Calculated properties

Within PBE, Pb3O2Te in P2_1/m is found to have a cell volume of 321.5 Å³ and a number of formula units Z of 2.

WV3S4Te4 in P-6m2 was studied in rev-vdW-DF2, where its unit cell volume (12 atoms) equals 248.2 Å³.

I3F in Cmc2_1 was studied in rev-vdW-DF2, where its conventional cell volume equals 566.7 Å³ and its number of formula units Z equals 4.

Within PBEsol, TaVPt6 in Pmm2 is found to have a unit cell volume (8 atoms) of 119.4 Å³ and a volume per atom of 14.93 Å³.

Within PBEsol, As2CrO6 in P-31m is found to have a volume of the unit cell of 91.36 Å³, a number of atoms in the cell of 9 and a volume per atom of 10.15 Å³.

Within r2SCAN, Ni5SbAs in P4/mmm is found to have a cell volume (7 atoms) of 89.74 Å³.

Within r2SCAN, Ti3Ru8Al in R3m is found to have a unit cell volume (hexagonal axes) of 541.1 Å³, a number of atoms in the cell of 36 and a volume per atom of 15.03 Å³.

Within PBEsol, Y2ZnAl3 in P3m1 is found to have a volume of the unit cell of 121.5 Å³, a number of atoms in the cell of 6 and a volume per atom of 20.26 Å³.

SnPbZrTiO6 in Pmm2 was studied in r2SCAN, where its unit-cell volume (10 atoms) equals 137.4 Å³ and its volume per atom equals 13.74 Å³.

Within rev-vdW-DF2, CaGeTeSe in P2/m is found to have a unit cell volume of 222.8 Å³, a number of formula units Z of 2 and a volume per atom of 27.85 Å³.

hcp hafnium in P6_3/mmc was studied in PBEsol, where its unit-cell volume equals 43.24 Å³, its number of atoms in the cell equals 2 and its volume per atom equals 21.62 Å³.

Within PBEsol, tetragonal PbTiO3 in P4mm (remark: doubtful: it relaxed to a cell whose proportions differ from the given one's by over 8%) is found to have a cell volume V of 62.93 Å³ and a number of atoms in the cell of 5.

Within PBE, Eu2AlF7 in C2/m is found to have a unit cell volume (Z = 4) of 588.4 Å³.

CsAgCl2 in P4/nmm was studied in optPBE-vdW, where its unit-cell volume equals 258.8 Å³ and its number of atoms in the cell equals 8.

Cr3Pd in Pm-3n was studied in MS1, where its volume of the conventional unit cell equals 96.82 Å³ and its number of atoms in the cell equals 8.

Within r2SCAN, YTi2Si2C in P4/mmm is found to have a conventional cell volume (Z = 1) of 96.30 Å³.

Al6C3N2 in R-3m was studied in r²SCANh, where its unit cell volume (hexagonal axes) equals 367.6 Å³, its number of atoms in the cell equals 33 and its volume per atom equals 11.14 Å³.

Within PBE+U, BaV6O11 in P6_3/mmc is found to have a unit cell volume of 404.6 Å³ and a number of formula units Z of 2.

Within r²SCAN+rVV10, Sr4Bi2O in I4mm is found to have a conventional cell volume (14 atoms) of 437.2 Å³.

BaLaIr2Ge2 in P4mm was studied in HSE12s (remark: doubtful: it relaxed to a cell whose proportions differ from the given one's by over 8%), where its cell volume equals 153.4 Å³ and its number of atoms in the cell equals 6.

Within r²SCAN+rVV10, Zn2MnWS6 in P1 is found to have a unit cell volume (80 atoms) of 1554 Å³.

Ti2AuNi3Al2 in P-4m2 was studied in PBEsol, where its unit cell volume equals 106.9 Å³ and its number of formula units Z equals 1.

Within PBE, Nb2CSi in P-6m2 is found to have a volume of the conventional unit cell of 56.38 Å³, a number of formula units Z of 1 and a volume per atom of 14.09 Å³.

Ba3Ga2As4 in C2/c was studied in r²SCAN+rVV10, where its unit cell volume equals 1071 Å³ and its number of atoms in the cell equals 36.

Within r²SCAN+rVV10, Hf2SnP in P6_3/mmc is found to have a unit cell volume of 162.2 Å³, a number of atoms in the cell of 8 and a volume per atom of 20.28 Å³.

Within HSE06, Ir2Rh3NiPt in P-1 is found to have a volume of the unit cell (Z = 2) of 188.8 Å³.

Within PBE, FePtPdNi in P2/m is found to have a unit cell volume (4 atoms) of 54.76 Å³.

Within MACE-MPA-0 (machine-learned potential), NbMnFe4 in P-6m2 is found to have a volume of the conventional unit cell (12 atoms) of 151.7 Å³.

Within PET-OMAD-S (machine-learned potential), Zn2SSe in P6_3mc is found to have a cell volume (8 atoms) of 166.0 Å³.

SrSnP2O8 in C2/m was studied in r²SCAN+D3(BJ), where its volume of the conventional unit cell equals 314.6 Å³ and its number of atoms in the cell equals 24.

Within HSE06+D3(BJ), ZrTi4Se10 in P-3m1 is found to have a unit-cell volume of 313.4 Å³ and a number of formula units Z of 1.

Within AM05, cubic tantalum carbide is found to have a volume of the conventional unit cell of 87.23 Å³ and a number of atoms in the cell of 8.